Calculated properties

Crystal & Space group & System & Method & Remark & Result \\
\hline
Sr-åkermanite (Sr2MgSi2O7) & - & - & r2SCAN & - & rms displacement at 298 K (O, c) 0.086 Å; rms displacement at 298 K (O, perpendicular to c) 0.097 Å \\
Ti6ZnAl & P-6m2 & - & r2SCAN & the magnetic order is undecided & net magnetic moment 0.00 μB per atom \\
La3SbAs2 & Immm & - & r²SCAN+rVV10 & - & absorption of a small sphere in water (400 to 700 nm) 11 μm²/μm³; absorption of a small sphere in water (700 to 1350 nm) 4.7 μm²/μm³ \\
Sc2Hf3N6 & C2/m & - & r2SCAN & - & calculated band gap 0.83 eV \\
Sc3Pd5Zn & P6_3/mcm & - & r2SCAN & - & states at the Fermi level 0.48 per eV per atom \\
LaRu2Si2N & I4/mmm & - & r2SCAN & - & lowest optical phonon at the zone centre (negative if imaginary) 72.94 cm⁻¹ \\
Ti4N3 & R-3m & - & r2SCAN & - & absorption of a small sphere in water (400 to 700 nm) 22 μm²/μm³; absorption of a small sphere in water (700 to 1350 nm) 4.4 μm²/μm³ \\
Na2LaNpO6 & P2_1/c & - & r²SCAN shifted to the HSE06 gap + spin-orbit coupling & - & onset of direct absorption at 1 per μm 2.85 eV; calculated onset above band gap 0.10 eV; onset of direct absorption at 10 per μm 4.19 eV; direct absorption at 589 nm 0.00 per μm; efficiency of an ideal solar cell 0.5 μm thick by direct absorption 6.1 % \\
Ni2Ga3/InAlP2(001) & - & - & r2SCAN & - & interface energy 0.93 J/m² \\
Ti5AuGa2 & I4/mcm & - & r2SCAN & - & volume 16.7 Å³ per atom \\
YbMnSb2 & P4/nmm & - & r2SCAN & - & states at the Fermi level per eV per atom of its element (Yb 5d) 0.052; states at the Fermi level per eV per atom of its element (Yb 4f) 1.48; states at the Fermi level per eV per atom of its element (Mn 3d) 0.049; states at the Fermi level per eV per atom of its element (Sb 5s) 0.005; states at the Fermi level per eV per atom of its element (Sb 5p) 0.047 \\
LaMg2TaN4 & Pmn2_1 & electrons & r²SCAN + spin-orbit coupling & - & Seebeck coefficient at 900 K (doping 1e+18 per cm³) -568 μV/K; Seebeck coefficient at 900 K (doping 1e+19 per cm³) -371 μV/K; Seebeck coefficient at 900 K (doping 1e+20 per cm³) -186 μV/K; Seebeck coefficient at 900 K (doping 1e+21 per cm³) -82 μV/K \\